Ni3SSe2 in Cmcm, no. 63 by r2SCAN -> unit cell volume 406.9 Å³, number of formula units Z 4
C in Fd-3m by LDA -> volume of the conventional unit cell (8 atoms) 43.92 Å³